DFT results

When orthorhombic AlZnCu in Imm2, No. 44 is calculated with DFT-r2SCAN, the plasma frequency ω_p is 7.33 eV, the Fermi-surface rms average of v_F is 11.8 ×10⁵ m/s, the electrical resistivity times electron MFP is 11.4 ×10⁻¹⁶ Ω m², the minimum unscreened plasma frequency is 4.44 eV, the ω_p,max is 8.44 eV and the best-axis ρλ is 8.84 ×10⁻¹⁶ Ω m².